- La3Pt4Si4 (Immm): DFT-r2SCAN bulk modulus 126 GPa
- Al$_{2}$AsP (P-4m2), Ni$_{Al}$, in the growth regime where the defect forms most readily: r2SCAN with HSE06 band edges formation energy with Fermi level at valence band top (charge +3) 2.47 eV, formation energy with Fermi level at valence band top (charge +2) 1.91 eV, formation energy with Fermi level at valence band top (charge +1) 1.63 eV, formation energy with Fermi level at valence band top (charge 0) 1.88 eV, formation energy with Fermi level at valence band top (charge -1) 2.82 eV, formation energy with Fermi level at valence band top (charge -2) 4.98 eV
- Ba(O$_{2}$)$_{3}$ (C2/c): DFT-r2SCAN hole mass (at 28° from c) 1.9 m_e, hole mass (along b) 2.2 m_e, hole mass (at 28° from the normal to the bc plane) 3.4 m_e
- CaYMgAg (P4mm): DFT-r2SCAN volume 26.8 Å³ per atom
- CaAuO2 (C2/m): DFT-r2SCAN volume 14.1 Å³ per atom
- wolframite-type ScTaO4 (P2/c): DFT-r2SCAN density 6.89 g/cm³, energy above competing phases -72 meV/atom, cohesive energy 7.35 eV/atom
- Ba$_{2}$SiSe$_{4}$ (P2$_{1}$/m), H$_{i}$: DD-RSH-CAM transition level above valence band (+1/-1) 2.08 eV, transition level below conduction band (+1/-1) 1.74 eV
- KTaO$_{3}$ (potassium tantalum oxide) (Pm-3m): HSE06+BSE refractive index at 589 nm with excitons 2.348; vs expt.: refractive index = 2.2 (at 632.8 nm)
- Sr$_{4}$Mg$_{4}$HgCo$_{3}$(PO$_{4}$)$_{8}$ (P1): r2SCAN+U formation energy -2.69 eV per atom
- C6H15NO4 (C2): r2SCAN+rVV10 electron mass (along a) 2.5 m_e, electron mass (along b) 4.7 m_e
- KSbF$_{6}$ (potassium antimony hexafluoride) (R-3): DFT-r2SCAN density 3.831 g/cm³, mean distance to the nearest neighbour 2.015 Å, mean distance from the Sb site to its 6 nearest neighbours 1.895 Å; vs expt.: KSbF6 (cubic, Ia-3): density = 3.457 g/cm³
- FeTa$_{2}$S$_{4}$ (P-3m1): r2SCAN + SOC magnetic anisotropy constant 1.30 MJ/m³
- zincblende gallium monoarsenide (F-43m), Zn$_{Ga}$: DFT-HSE06 transition level above valence band (0/-1) 0.03 eV, transition level below conduction band (0/-1) 1.32 eV; vs expt.: GaAs (F-43m): defect level above the valence band = 31.4 meV (for Zn, acceptor on Ga site, ground state); GaAs (zincblende, F-43m): defect level above the valence band = 0.031 eV (for Zn, acceptor, Ga site)
- NiAs2O (P21/m): DFT-r2SCAN electrons per atom (filled shells, O 2p) 5.1, band centre from the Fermi level (filled shells, O 2p) -3.85 eV
- ScZr$_{2}$InB (P4/mmm): DFT-r2SCAN volume 20.2 Å³ per atom
- TlSnS$_{3}$ (P-1): DFT-HSE06 calculated band gap 2.01 eV
- C7H6AgNO2 (Pna21): r2SCAN+rVV10 layer spacing in the crystal 11.83 Å, shortest contact between layers 2.36 Å
- YF$_{3}$ (yttrium(III) fluoride), interstitial boron (B$_{i}$) diffusion, orthorhombic, q=+3: RPA+ on HSE06's orbitals (remark: this method missed its lab check) migration barrier (along [0 1 0]) 1.31 eV
- LiMgPdSn-type VFeCoSi: BEEF-vdW lowest optical phonon at the zone centre (negative if imaginary) 233.9 cm⁻¹
- PbSO4 (Pnma): r2SCAN+rVV10 energy above hull 45 meV/atom, cohesive energy 4.53 eV/atom, density 5.88 g/cm³, formation energy with spin-orbit coupling -1.534 eV/atom; vs expt.: cohesive energy = 2390.4 kJ/mol (298 K), density = 6.29 g/cm³ (orthorhombic, 298 K), formation enthalpy = -920 kJ/mol (orthorhombic)
- Ba2AuBi (Fm-3m), on the lattice of Ba2AuSb: GW (G0W0 from r2SCAN) calculated band gap 0.93 eV
- Tl$_{2}$MgS$_{2}$ (Ibam): r2SCAN+rVV10 density 6.18 g/cm³, energy above competing phases 111 meV/atom, cohesive energy 3.34 eV/atom
- Na$_{2}$InAlS$_{4}$ (I-4): DFT-HSE06 calculated band gap 3.77 eV
- TiTaCoAl$_{5}$ (P4/mmm): DFT-HSE06 (remark: not the ground state) lowest optical phonon at the zone centre (negative if imaginary) 137.8 cm⁻¹
- Zn$_{3}$BeO$_{4}$ (Pmn2$_{1}$): DFT-r2SCAN formation energy -1.95 eV per atom
- SrAu6Ge2 (P4/mmm): DFT-r2SCAN resistivity times mean free path along worst axis 17.9 ×10⁻¹⁶ Ω m²
- Sr$_{3}$Ta$_{4}$O$_{12}$F$_{2}$ (R-3m): r2SCAN + SOC valence spin splitting 0.00 meV, valence spin splitting coefficient α 0.00 eV Å, conduction spin splitting 0.00 meV, conduction spin splitting coefficient α 0.00 eV Å
- Bi$_{2}$Se$_{3}$(0001) with a ZrNi$_{3}$(10-10) overlayer: r2SCAN+rVV10 (remark: this method failed a lab check: work of separation) work of separation 1.82 J/m²
- GaAlP2 (P-4m2): r2SCAN+rVV10 volume 20.3 Å³ per atom
- As2O5 (P212121), O vacancy, site 4a at 0.1 0.32 0.54: DFT-HSE06 transition level above valence band (-1/-2) 3.44 eV, transition level below conduction band (-1/-2) 0.33 eV
- Na4Mn2(P2O7)F6 (P2/c): r2SCAN+U elastic constant (C46) 9.8 GPa
- CsCl-type ruthenium monoaluminide: DFT-HSE06 density of states within about 0.2 eV of the Fermi level 0.612 states/eV per atom, mean Fermi velocity 7.200 10⁵ m/s